Computed values

As2 Rb6 S4 Se3 Te1 (P2₁/m) by HSE06 hybrid DFT → magnetic moment per formula unit 0.00 μB
Al1 La5 Mg4 (R-3m) by r2SCAN meta-GGA → magnetic moment per formula unit 0.00 μB